Crystal & Symmetry & Functional & Energy above the hull (EAH) [meV/atom] & Cohesive energy [eV/atom] & Total DOS at the Fermi energy [per eV per atom] & Sommerfeld parameter γ from the bare DOS at EF [mJ/(mol K²)] & Calculated density [g cm⁻³] & Energy of formation including the spin-orbit interaction [eV/atom] \\
\hline
magnesium palladium telluride (Mg2Pd8Te) & Immm & r2SCAN meta-GGA & 63 & 3.90 & 0.32 & 8.4 & 9.45 & -0.397 \\